First-principles data

| Crystal | Symmetry | System | Theory | Remark | Result |
|---|---|---|---|---|---|
| hexagonal BN(0001) on top of orthorhombic Al4CO4(110) | - | - | r2SCAN+rVV10 | - | work of separation 0.40 J/m²; shortest distance across 1.53 Å; interface dipole 0.32 eV |
| argyrodite Li6O5PCl | - | valence-band holes | r2SCAN + SOC | The holes are so heavy that they may hop rather than move in bands, which the calculation assumes | Seebeck coefficient at 900 K (doping 1e+18 per cm³) 981 μV/K; Seebeck coefficient at 900 K (doping 1e+19 per cm³) 783 μV/K; Seebeck coefficient at 900 K (doping 1e+20 per cm³) 584 μV/K; Seebeck coefficient at 900 K (doping 1e+21 per cm³) 386 μV/K |
| hexagonal La2O3 | #164 | vacancy–Zr defect pair (v_{La}–Zr_{La}) | HSE06 | the host may rearrange around Zr_La–v_La(+1); the host may rearrange around v_La(0) | binding energy (positive if they attract) (Fermi level at the host's own trapped hole's level) 0.64 eV |
| cubic RuCa6O8 | #225 | - | r2SCAN | - | mean on site force constant (Ca) 151 N/m; mean on site force constant (Ru) 429 N/m; mean on site force constant (O) 148 N/m |
| tetragonal Ni3P(110) on top of cubic GaN(110) | - | - | r2SCAN+rVV10 | - | shortest distance across 1.97 Å; interface dipole 0.15 eV |
| monoclinic TaCaCsS4 | #11 | - | r2SCAN+rVV10 | - | electron density of states mass 2.3 m_e; effective density of conduction states at 300 K 8.9e+19 per cm³; distance to the next conduction band 0.24 eV; hole mass 1.5 m_e; hole density of states mass 3.5 m_e; effective density of valence states at 300 K 1.6e+20 per cm³ |
| SrCuF4 | Cmc21 | - | r2SCAN | - | energy above hull 42 meV/atom; cohesive energy 4.55 eV/atom; density 4.61 g/cm³ |
| orthorhombic PbSrO2 | #26 | - | LDA | - | highest zone-centre vibration of the computed cell 289.1 cm⁻¹ |
| Cs3SrCd2F9 | P-3m1 | - | r2SCAN | - | electron density of states mass 0.51 m_e; effective density of conduction states at 300 K 9.2e+18 per cm³; distance to the next conduction band 2.41 eV; hole mass 2.0 m_e; hole density of states mass 10 m_e; effective density of valence states at 300 K 8e+20 per cm³ |
| orthorhombic ZnCu2GeS4 | - | - | HSE06 + SOC | - | undoped Seebeck coefficient (900 K) -553 μV/K |
| olivine ScLiGeO4 | - | - | r2SCAN | - | electron Frohlich coupling 2.35; electron polaron binding 178 meV; electron polaron mass 1.0 m_e; hole Frohlich coupling 5.48; mean longitudinal polar phonon 73 meV |
| rhombohedral GeSiO3 | #148 | - | phonons at Γ and the response to a field (r2SCAN+rVV10) | - | static permittivity, as AMSET was given it 9.1; polar phonon's effective energy 83 meV |
| tetragonal ScCs2I5 | #123 | - | LAK | doubtful | hole mass (harmonic mean over directions) 0.893 m_e |
| SrGe2P2 | P42mc | N on P's site, in the growth that favours it most | r2SCAN with HSE06 band edges | - | formation energy with Fermi level in mid gap 1.80 eV |
| monoclinic SnY4AsS2 | #10 | - | PBEsol | - | density of states within about 0.2 eV of the Fermi level 0.359 states/eV per atom; shear modulus (Hill average) 46.19 GPa; Young's modulus (Hill average) 116.2 GPa; Poisson's ratio (Hill average) 0.258; longitudinal speed of sound in a polycrystal 5.094 km/s; transverse speed of sound in a polycrystal 2.909 km/s |
| tetragonal In2NbTi3 | #123 | P = 10 GPa | HSE06 | - | lowest optical phonon at the zone centre (negative if imaginary) 103.5 cm⁻¹ |
| rhombohedral SnAg3Se3 | #148 | - | r2SCAN | - | shear modulus 17.2 GPa; Young's modulus 45.2 GPa; Poisson ratio 0.31; density 6.78 g/cm³; hydrostatic bulk modulus 39.9 GPa; universal anisotropy index 1.7 |
| monoclinic Sb2TeS2 | #12 | - | r2SCAN+rVV10 | - | elastic constant (C46) 1.0 GPa |
| monoclinic ScMgTlTe3 | #11 | - | r2SCAN+rVV10 | - | field gradient Vzz (Sc) 0.82 ×10²¹ V/m²; field gradient's asymmetry (Sc) 0.15; quadrupole coupling size (Sc) 4.34 MHz; highest NQR line (Sc) 0.928 MHz |
| monoclinic PdSeO3 | #12 | - | r2SCAN + SOC | - | valence spin splitting 0.00 meV; valence spin splitting coefficient α 0.00 eV Å; conduction spin splitting 0.00 meV; conduction spin splitting coefficient α 0.00 eV Å |
| TiMoPtSi3 | Amm2 | - | LDA | - | density of states within about 0.2 eV of the Fermi level 0.582 states/eV per atom |
| LuTlS2 | R-3m | Cd substituting for Tl, 1 in 7 | LDA | doubtful | net spin moment of the cell 0.406 μB; largest spin moment on one atom 0.116 μB |
| orthorhombic Au4La3Ca3 | #38 | - | r2SCAN | - | shear modulus 11.6 GPa; Young's modulus 32.3 GPa; Poisson ratio 0.40; density 7.69 g/cm³; hydrostatic bulk modulus 51.7 GPa; universal anisotropy index 1.7 |
| orthorhombic Nb2CaO4 | #57 | - | r2SCAN | - | strongest Raman line 442 cm-1; strongest Raman line percent of area 27; strongest Raman line efficiency 680 ×10⁻⁹ per cm per sr; total Raman efficiency 2500 ×10⁻⁹ per cm per sr; mean electronic permittivity 7.91 |
| monoclinic HfPbCs2Se4 | #10 | - | r2SCAN | - | mean electron effective mass 0.55 m_e |
| Pt7Cu | Fm-3m | - | TASK | - | density of states within about 0.4 eV of the Fermi level 1.107 states/eV per atom |
| LaSnSb2 | P4/nmm | - | r2SCAN+rVV10 | - | mean Bader basin volume (La) 23.3 Å³; mean Bader basin volume (Sn) 28.5 Å³; mean Bader basin volume (Sb) 32.8 Å³ |
| hexagonal HgCs6S4 | #186 | - | r2SCAN+rVV10 | - | energy above hull 0.0 meV/atom; cohesive energy 2.80 eV/atom; density 4.53 g/cm³; formation energy with spin-orbit coupling -1.190 eV/atom |
| monoclinic HfAs2O7 | #14 | As-site Si, 4e Wyckoff site, (x, y, z) = (0.28, 0.69, 0.57) | r2SCAN with HSE06 band edges | further charges may be stable | emission width at 300 K (electron capture at charge 0) 0.83 eV |
| cubic RuVAs | #216 | valence-band holes | r2SCAN + SOC | The undoped crystal's own electrons and holes change the coefficient by 10 μV/K or more up to 10¹⁹ per cm³ at 600 K and up to 10²⁰ at 900 K, and the second set's often at heavier doping and lower temperature too. Those values, of which some even have their sign reversed, hang on the gap, and on giving electrons and holes the same relaxation time. r2SCAN usually makes a gap too narrow. HSE06 gives these bands a gap of 1.08 eV | Seebeck coefficient at 300 K (doping 1e+18 per cm³) 632 μV/K; Seebeck coefficient at 300 K (doping 1e+19 per cm³) 435 μV/K; Seebeck coefficient at 300 K (doping 1e+20 per cm³) 245 μV/K; Seebeck coefficient at 300 K (doping 1e+21 per cm³) 89 μV/K |
| orthorhombic ZnErCsSe3 | #63 | Zn-site Li, defect formation energy minimized over growth conditions | r2SCAN+rVV10 with HSE06 band edges | further charges may be stable | formation energy with Fermi level in mid gap -0.52 eV |
| hexagonal La(0001) on top of SiO2(101) [P4_12_12] | - | - | r2SCAN+rVV10 | - | shortest distance across 2.42 Å; interface dipole -2.46 eV |